Computed values

* strontium magnesium hydride Sr₂MgH₆ (space group P3̄m1), Mg on the Sr site: HSE06 (remark: further charges may be stable) (2+/0) thermodynamic transition level above the valence band edge 1.11 eV, (2+/0) thermodynamic transition level below the conduction band edge 2.61 eV, (0/2−) thermodynamic transition level above the valence band edge 3.27 eV, (0/2−) thermodynamic transition level below the conduction band edge 0.45 eV
* ordered Sb₂Se₁.₅S₁.₅ (space group Pmc2₁), Se self-interstitial: r²SCAN+rVV10 with HSE06 band edges (remark: further charges may be stable) (4+/3+) thermodynamic transition level above the valence band edge 0.08 eV, (4+/3+) thermodynamic transition level below the conduction band edge 1.41 eV, (3+/0) thermodynamic transition level above the valence band edge 0.54 eV, (3+/0) thermodynamic transition level below the conduction band edge 0.95 eV
* a-InGaZnO₄, B-on-Ga substitution, site-averaged: HSE06 (remark: this method failed its lab check; a learned potential made the glass; the carrier often lies away from the defect) (+/0) thermodynamic transition level above the valence band edge 0.58 eV, (+/0) thermodynamic transition level below the conduction band edge 2.11 eV
* RbNa₂BO₃ (space group Pmmn), B self-interstitial: r²SCAN with HSE06 band edges (remark: further charges may be stable) (0/−) thermodynamic transition level above the valence band edge 4.69 eV
* ordered Hg₀.₅Cd₀.₅S (space group Pmn2₁), F-on-S substitution, 2a position with (x, y, z) = (0, 0.42, 0.12): HSE06 (+/0) thermodynamic transition level above the valence band edge 1.24 eV, (+/0) thermodynamic transition level below the conduction band edge 0.00 eV
* m-ZrO₂, Al-on-Zr substitution next to a Si-on-Zr substitution: HSE06 (remark: the host may rearrange around Al_Zr–Si_Zr(+1); the host may rearrange around Al_Zr–Si_Zr(+2)) (2+/+) thermodynamic transition level above the valence band edge 0.40 eV, (2+/+) thermodynamic transition level below the conduction band edge 4.81 eV
* AgCuAl2Te4 (space group I-4), Mn on Cu's site: HSE06 (+/0) thermodynamic transition level above the valence band edge 1.95 eV, (+/0) thermodynamic transition level below the conduction band edge 0.17 eV
* a-Ga₂O₃, Gd-on-Ga substitution, site-averaged: HSE06 (remark: this method failed its lab check; a learned potential made the glass) (+/0) thermodynamic transition level above the valence band edge 0.69 eV, (+/0) thermodynamic transition level below the conduction band edge 3.06 eV
* calcium titanium oxide CaTi₂O₅ (space group Pbam), vacancy on the Ti sublattice, 4e Wyckoff site, (x, y, z) = (0, 0, 0.24): HSE06 (remark: further charges may be stable) (0/2−) thermodynamic transition level above the valence band edge 1.86 eV, (0/2−) thermodynamic transition level below the conduction band edge 2.43 eV, (2−/4−) thermodynamic transition level above the valence band edge 2.08 eV, (2−/4−) thermodynamic transition level below the conduction band edge 2.21 eV
* BiGeTe₃ (space group P3̄1m), N-on-Te substitution: HSE06 (0/−) thermodynamic transition level above the valence band edge 0.01 eV, (0/−) thermodynamic transition level below the conduction band edge 0.74 eV
* SbO₂F (space group Cc), F on the O site, 4a position with (x, y, z) = (0.07, 0.08, 0.75): HSE06 (remark: further charges may be stable) (+/0) thermodynamic transition level above the valence band edge 3.18 eV, (+/0) thermodynamic transition level below the conduction band edge 0.05 eV
* rubidium protactinium sulfide RbPaS₃ (space group Pm3̄m), vacancy on the S sublattice: r²SCAN+rVV10 with HSE06 band edges (remark: further charges may be stable) (2+/+) thermodynamic transition level above the valence band edge 1.12 eV, (2+/+) thermodynamic transition level below the conduction band edge 1.01 eV
* a-GeO₂, vacancy on the O site, site-averaged: HSE06 (remark: this method failed its lab check; a learned potential made the glass) (2+/+) thermodynamic transition level above the valence band edge 2.92 eV, (2+/+) thermodynamic transition level below the conduction band edge 2.30 eV, (+/0) thermodynamic transition level above the valence band edge 2.25 eV, (+/0) thermodynamic transition level below the conduction band edge 2.98 eV, (−/2−) thermodynamic transition level above the valence band edge 4.75 eV, (−/2−) thermodynamic transition level below the conduction band edge 0.48 eV
* příbramite (CuSbSe₂), Cr-on-Cu substitution: HSE06 (+/0) thermodynamic transition level above the valence band edge 0.56 eV, (+/0) thermodynamic transition level below the conduction band edge 0.65 eV
* La3Cu3Sb4 (space group I-43d), Cu vacancy: r²SCAN with HSE06 band edges (0/−) thermodynamic transition level above the valence band edge 0.02 eV, (0/−) thermodynamic transition level below the conduction band edge 0.51 eV
* calcium indium arsenide Ca₃In₂As₄ (space group Pnnm), Sn-on-In substitution: r²SCAN+rVV10 with HSE06 band edges (+/0) thermodynamic transition level above the valence band edge 0.85 eV, (+/0) thermodynamic transition level below the conduction band edge 0.02 eV
* 4H-SiC (space group P63mc), Cl on C's site next to P on C's site: HSE06 (0/−) thermodynamic transition level above the valence band edge 3.10 eV, (0/−) thermodynamic transition level below the conduction band edge 0.04 eV
* K₂(OH)Br (space group P2₁/m), F-on-O substitution: HSE06 (+/−) thermodynamic transition level above the valence band edge 3.84 eV, (+/−) thermodynamic transition level below the conduction band edge 1.33 eV
* magnesium niobium nitride Mg₂NbN₃ (space group C2/c), vacancy on the N sublattice, 8f (0.16, 0.43, 0.07): r²SCAN with HSE06 band edges (remark: further charges may be stable) (3+/2+) thermodynamic transition level above the valence band edge 0.35 eV, (3+/2+) thermodynamic transition level below the conduction band edge 1.96 eV, (2+/+) thermodynamic transition level above the valence band edge 0.93 eV, (2+/+) thermodynamic transition level below the conduction band edge 1.38 eV
* SrGa₂Si₂O₈ feldspar, H interstitial: r²SCAN with HSE06 band edges (+/−) thermodynamic transition level above the valence band edge 4.00 eV, (+/−) thermodynamic transition level below the conduction band edge 1.86 eV
* NaY(PO₄)F (space group C2/m), N-on-O substitution, 8j site at (0.19, 0.32, 0.65): r²SCAN with HSE06 band edges (0/−) thermodynamic transition level above the valence band edge 2.93 eV, (0/−) thermodynamic transition level below the conduction band edge 4.58 eV
* calcium gallium oxide CaGa₂O₄ (space group P2₁/c), Ga self-interstitial: r²SCAN with HSE06 band edges (remark: further charges may be stable) (3+/+) thermodynamic transition level above the valence band edge 2.95 eV, (3+/+) thermodynamic transition level below the conduction band edge 1.93 eV
* HfSiO4 (space group I41/amd), N on O's site next to P on Si's site: PBE0 (remark: N_O–P_Si(+6) may not be converged; N_O–P_Si(+5) may not be converged; the host may rearrange around N_O–P_Si(+6)) (6+/5+) thermodynamic transition level above the valence band edge 0.66 eV
* TiGeO4 (space group P21/c), N on O's site, site 4e at 0.35 0.7 0.66: r²SCAN with HSE06 band edges (+/0) thermodynamic transition level above the valence band edge 0.21 eV, (+/0) thermodynamic transition level below the conduction band edge 3.01 eV, (0/−) thermodynamic transition level above the valence band edge 1.73 eV, (0/−) thermodynamic transition level below the conduction band edge 1.49 eV
* wurtzite InN (space group P63mc), In on N's site: HSE06 (remark: further charges may be stable) (4+/3+) thermodynamic transition level above the valence band edge 0.60 eV, (4+/3+) thermodynamic transition level below the conduction band edge 0.07 eV, (3+/2+) thermodynamic transition level above the valence band edge 0.63 eV, (3+/2+) thermodynamic transition level below the conduction band edge 0.04 eV, (2+/+) thermodynamic transition level above the valence band edge 0.66 eV, (2+/+) thermodynamic transition level below the conduction band edge 0.02 eV
* α-quartz-type GaAsO₄, As self-interstitial: r²SCAN with HSE06 band edges (remark: further charges may be stable) (3+/2+) thermodynamic transition level above the valence band edge 2.79 eV, (3+/2+) thermodynamic transition level below the conduction band edge 2.62 eV, (2+/+) thermodynamic transition level above the valence band edge 3.25 eV, (2+/+) thermodynamic transition level below the conduction band edge 2.16 eV, (+/0) thermodynamic transition level above the valence band edge 5.25 eV, (+/0) thermodynamic transition level below the conduction band edge 0.16 eV
* a-WO₃, Zr-on-W substitution, site-averaged: HSE06 (remark: this method failed its lab check; a learned potential made the glass; the carrier often lies away from the defect) (2−/3−) thermodynamic transition level above the valence band edge 3.45 eV, (2−/3−) thermodynamic transition level below the conduction band edge 0.32 eV
* Hf₃GeO₈ (space group P4̄3m), Nb-on-Hf substitution: DD-RSH-CAM (+/0) thermodynamic transition level above the valence band edge 3.59 eV, (+/0) thermodynamic transition level below the conduction band edge 3.61 eV, (0/−) thermodynamic transition level above the valence band edge 5.39 eV, (0/−) thermodynamic transition level below the conduction band edge 1.81 eV
* CuZn2AlS4 (space group I-42m), Al vacancy: r²SCAN with HSE06 band edges (2−/3−) thermodynamic transition level above the valence band edge 2.07 eV, (2−/3−) thermodynamic transition level below the conduction band edge 1.02 eV
* TlAgTe (space group Pnma), Tl vacancy: HSE06 (0/−) thermodynamic transition level above the valence band edge 0.00 eV, (0/−) thermodynamic transition level below the conduction band edge 1.08 eV
* HgPbP14 (space group Pnma), S on P's site, site 8d at 0.14 0.05 0.14: r²SCAN with HSE06 band edges (remark: further charges may be stable) (+/−) thermodynamic transition level above the valence band edge 1.52 eV, (+/−) thermodynamic transition level below the conduction band edge 0.52 eV
* GaAl2Sb3 (space group Cc), Mg on Ga's site: r²SCAN+rVV10 with HSE06 band edges (0/−) thermodynamic transition level above the valence band edge 0.03 eV, (0/−) thermodynamic transition level below the conduction band edge 1.56 eV